formula & space group & theory & remark & result \\
\hline
Na2CuP & Pnma & r²SCAN & - & unit cell volume (16 atoms) 351.7 Å³ \\
monoclinic Na2NiO4Pb & C2/m & r2SCAN+U & - & unit-cell volume 1880 Å³; number of atoms in the cell 160; volume per atom 11.75 Å³ \\
cubic AlNiP & F-43m & GGA-PBEsol & - & conventional cell volume 159.9 Å³; number of atoms in the cell 12 \\
orthorhombic Co2PdPt3Si6 & Pmm2 & SOGGA & - & volume of the conventional unit cell (Z = 1) 156.1 Å³ \\
tetragonal HfMg2O6Sn & P4/mmm & GGA-PBEsol & - & unit cell volume 130.0 Å³; number of atoms in the cell 10 \\
monoclinic Al2Cu8Si & C2/m & r²SCAN & - & cell volume V 263.8 Å³; number of formula units Z 2 \\
monoclinic BaGeP2S8 & C2/m & MACE-MPA-0 (machine-learned potential) & - & unit cell volume 588.3 Å³; number of atoms in the cell 24 \\
cubic Co4NbTi & F-43m & GGA-PBEsol & - & volume of the conventional unit cell 286.2 Å³; number of atoms in the cell 24 \\
tetragonal GaMgPd2 & P4/mmm & r²SCAN & doubtful: it relaxed to a cell whose proportions differ from the given one's by over 8% & volume of the unit cell 59.60 Å³; number of formula units Z 1 \\
tetragonal In3NP2 & I-4m2 & TM & - & volume of the unit cell (Z = 2) 260.4 Å³ \\
monoclinic CaO8SrY2 & Cm & MACE-MPA-0 (machine-learned potential) & - & unit cell volume 354.6 Å³; number of atoms in the cell 24 \\
monoclinic Cu4Ga2NiPt5 & C2/m & HSEsol & - & unit cell volume (24 atoms) 314.5 Å³ \\
triclinic S5W2 & P1 & r2SCAN+rVV10 & - & unit cell volume (42 atoms) 813.1 Å³ \\
SnNb2O6 & C2/c & r2SCAN+rVV10 & - & cell volume (36 atoms) 463.0 Å³ \\
tetragonal AuH6LiRb2 & I4/mmm & HSE06 & - & unit cell volume 330.1 Å³; number of atoms in the cell 20 \\
NbTaO4 & Pmn21 & PET-MAD-S 1.6 (machine-learned potential) & - & cell volume (12 atoms) 141.3 Å³ \\